Calculated properties

Crystal & Space group & Case & Functional & Remark & Result \\
\hline
PtGa & P213 & holes & HSE06+SOC & - & highest power factor over relaxation time (300 K) 6.7 ×10¹⁰ W/(m K² s); highest power factor over relaxation time (600 K) 21 ×10¹⁰ W/(m K² s); highest power factor over relaxation time (900 K) 37 ×10¹⁰ W/(m K² s) \\
BaCo2Ga3Al6 & P6/mmm & - & DFT (r2SCAN) & - & wavelength (dip in reflectance) 440 nm; reflectance (dip in reflectance) 52 % \\
PdIn12V3O28 & P1, #1 & - & DFT (r2SCAN) & - & largest atomic moment 0.40 μB; magnetisation 0.00 T; lead of parallel spins over the best other order -1 meV per magnetic atom \\
Na3Tm2InSe6 & C2/m, #12 & antisite Tm on the Na sublattice, Wyckoff position 4g (0, 0.33, 0), chemical potential limit giving the lowest defect formation energy & r2SCAN+rVV10 with HSE06 band edges & further charges may be stable & formation energy with Fermi level in mid gap 0.15 eV \\
YAlS3 & R-3, #148 & - & DFT (r2SCAN) & - & field gradient Vzz (Y) 0.67 ×10²¹ V/m²; field gradient's asymmetry (Y) 0.00; field gradient Vzz (Al) 0.175 ×10²¹ V/m²; field gradient's asymmetry (Al) 0.00; quadrupole coupling size (Al) 0.621 MHz; highest NQR line (Al) 0.186 MHz \\
Hf12Al3Sn & P4/mmm, #123 & - & r2SCAN+SOC & - & density of states within about 0.4 eV of the Fermi level 0.817 states/eV per atom \\
Ti3Fe8In & R3m, #160 & - & r2SCAN+SOC & - & magnetic anisotropy constant -0.12 MJ/m³; magnetic anisotropy energy -0.014 meV per magnetic atom; spin magnetisation 1.06 T \\
Y5GeTe5 & C2/m, #12 & - & r2SCAN+rVV10 & - & colour CIELAB (L*) 61; colour CIELAB (a*) 0.00; colour CIELAB (b*) -5; colour CIELAB (C*) 5 \\
Ca2Zn3Al & Fmmm, #69 & - & DFT (r2SCAN) & - & permittivity at 633 nm (ε1) -13; permittivity at 633 nm (ε2) 8.2 \\
TlInI2 & Amm2 & - & hybrid DFT (HSE06) & - & calculated least direct gap 1.96 eV; calculated band gap with spin-orbit coupling 1.55 eV; calculated least direct gap with spin-orbit coupling 1.55 eV \\
TaVB3 & Cmcm, #63 & - & r2SCAN, harmonic & - & top of the phonon spectrum by r2SCAN 851 cm⁻¹; lowest phonon among the waves that double the cell (negative if imaginary) by r2SCAN 68 cm⁻¹; ratio of the lowest phonon gap's upper edge to its lower (1 if there is no gap) by r2SCAN 1.37; harmonic heat capacity per volume at 298 K by r2SCAN 2.973 MJ/(m³·K) \\
Ba6Pd2HBr3 & C2/m, #12 & - & r2SCAN+rVV10 & - & reflectance (450 nm) 19 %; reflectance (550 nm) 20 %; reflectance (633 nm) 29 %; reflectance (650 nm) 32 % \\
Sr2RhC2 & P-3m1, #164 & - & DFT (r2SCAN) & - & net magnetic moment 0.03 μB per atom \\
rhombohedral molybdenum disulphide & - & shear strain of +3.6% between the [1-100] and [0001] directions & PET-OMat-S+D3(BJ) (machine-learned potential) & - & lowest optical phonon at the zone centre (negative if imaginary) 282.7 cm⁻¹ \\
SrEr2S4 & Pnma & at 600 K & DFT (r2SCAN) & - & lattice thermal conductivity (a) 0.88 W/(m K); lattice thermal conductivity (b) 2.0 W/(m K); lattice thermal conductivity (c) 1.1 W/(m K) \\
C12H8Br2CuN4Se2 & P-1, #2 & - & r2SCAN+rVV10 & - & electrons per atom (filled shells, H 1s) 0.7; band centre from the valence band top (filled shells, H 1s) -5.91 eV; electrons per atom (filled shells, Se 4p) 3.1; band centre from the valence band top (filled shells, Se 4p) -3.77 eV; electrons per atom (filled shells, Br 4p) 5.6; band centre from the valence band top (filled shells, Br 4p) -1.36 eV \\